Computed values

1. Y2Ir3ZnGa4 [P-4m2]: r2SCAN intensity reflection coefficient at 450 nm 54 %, intensity reflection coefficient at 550 nm 50 %, intensity reflection coefficient at 633 nm 60 %, intensity reflection coefficient at 650 nm 61 %
2. MoAs2 [C2/m]: r2SCAN superconducting Tc for a Coulomb pseudopotential of 0.10 1.4 K, superconducting Tc for a Coulomb pseudopotential of 0.16 0.26 K
3. Bi5SbWO12 [P1]: PBEsol cell volume per atom 15.0 Å^3/atom
4. Sr2AuSb [Fm-3m], conduction electrons: r2SCAN+SOC (remark: The undoped crystal's own electrons and holes change the coefficient by 10 μV/K or more up to 10¹⁸ per cm³ at 600 K and up to 10¹⁹ at 900 K, and the second set's often at heavier doping and lower temperature too. Those values hang on the gap, and on giving electrons and holes the same relaxation time. r2SCAN usually makes a gap too narrow. HSE06 gives these bands a gap of 0.70 eV) thermoelectric power at 900 K and a carrier density of 1e+18 cm⁻³ -59 μV K⁻¹, thermoelectric power at 900 K and a carrier density of 1e+19 cm⁻³ -448 μV K⁻¹, thermoelectric power at 900 K and a carrier density of 1e+20 cm⁻³ -336 μV K⁻¹, thermoelectric power at 900 K and a carrier density of 1e+21 cm⁻³ -160 μV K⁻¹